| compound | symmetry | system | method | electronic heat capacity coefficient γ [mJ/(mol K²)] | experiment |
|---|---|---|---|---|---|
| LaCo$_{2}$BSi | #107 | - | PBEsol+DMFT | 7.570 | - |
| Zr$_{8}$Co$_{2}$IrPt | #89 | 1/1 superlattice | PBEsol+DMFT | 38.05 | - |
| Na$_{2}$MoBr$_{6}$ | #148 | uniaxially strained by -1.5% along [11$\bar{2}$0] | PBEsol+DMFT | 110.97 | - |
| Y$_{3}$TiCo$_{8}$ | #160 | - | PBEsol+DMFT | 45.98 | - |
| Ni$_{2}$CuAl | #123 | - | PBEsol+DMFT | 2.364 | - |
| Ca4Ru | Pm-3m | - | PBEsol+DMFT | 10.230 | - |
| VHfCN | #119 | keeping the TiHfCN lattice | PBEsol+DMFT | 6.816 | - |
| Sc$_{3}$RhGaAl$_{2}$Sn$_{2}$ | - | (010) slab, ~12 Å thick ({10-10} of the parent hexagonal lattice) | PBEsol+DMFT | 11.817 | - |
| Ca$_{2}$NiZn$_{2}$ | #71 | - | PBEsol+DMFT | 8.090 | - |
| Pt$_{2}$Ni | #139 | - | PBEsol+DMFT | 16.680 | - |
| Rh$_{5}$Zn | #123 | - | PBEsol+DMFT | 24.048 | - |
| NbB | #225 | - | PBEsol+DMFT | 1.024 | NbB (Cmcm): Sommerfeld coefficient 1.39 mJ/(mol K²) (traces of Nb3B2) |
| HfTiInGa | P4mm | - | PBEsol+DMFT | 8.420 | - |
| Ta$_{4}$Mn | #87 | (110) surface plane, t$_{film}$ = 5.1 Å | PBEsol+DMFT | 16.580 | - |
| Ir$_{2}$Co$_{3}$NiAl$_{2}$ | #47 | - | PBEsol+DMFT | 49.648 | - |
| NbPt$_{2}$ | #71 | (100) surface plane, t$_{film}$ = 4.2 Å | PBEsol+DMFT | 9.249 | - |